Formula  Symmetry  Functional  Remark  Result
Rb3MgH5  I4/mcm  r2SCAN  -  unit cell volume (Z = 4) 765.4 Å³
F6 Pt1 Tl2  P-3m1  BEEF-vdW  -  unit cell volume 170.3 Å³; number of atoms in the cell 9
Fe1 O4 V1  Cmmm  MACE-MPA-0 (machine-learned potential)  not the ground state  unit cell volume 126.5 Å³; number of atoms in the cell 12; volume per atom 10.55 Å³
Ge2 Te5 Zn3  R3m  r2SCAN+rVV10  -  unit cell volume (hexagonal axes) 1664 Å³; number of atoms in the cell 60
Be1 Ni2 Pd2  I4/mmm  r2SCAN  -  unit cell volume (Z = 2) 117.3 Å³; volume per atom 11.73 Å³
K2 O4 W1  C2/m  LAK  -  unit cell volume (28 atoms) 503.7 Å³
Bi2 La1 Pd1  P4/nmm  SevenNet-l3i5 (machine-learned potential)  -  unit cell volume (Z = 2) 222.5 Å³; volume per atom 27.81 Å³
Li2VF6  R-3  r2SCAN+rVV10  -  unit cell volume (hexagonal axes) 568.6 Å³; number of atoms in the cell 54